Computed values

Q: What does r2SCAN+rVV10 give for C6H3N3O2S in P2_1/c?
A: The E above hull is 465 meV/atom, the cohesive energy (E_coh) is 5.05 eV per atom and the ρ_calc is 1.86 g/cm3.